Computed values

| Crystal | Space group | Theory | Result |
|---|---|---|---|
| Ti3MoIn2 intermetallic | Cmmm | r2SCAN+SOC | unit cell volume (Z = 2) 213.4 Å³; volume per atom 17.79 Å³ |
| Hg5Cd2Se2I10 | Amm2 | DFT-PBE | unit cell volume 2862 Å³; number of atoms in the cell 38 |